trigonal BaPtTeO6 (P312) by HISS (remark: doubtful) → orientationally averaged effective hole mass (harmonic average) 5.841 mₑ
cubic SrO (100) on a rhombohedral CdCN2 (01-12) substrate, fit 2 by r2SCAN+rVV10 → work of separation 0.861 J/m2, shortest nearest-neighbour distance across the interface 2.30 angstrom, interfacial dipole energy -1.43 eV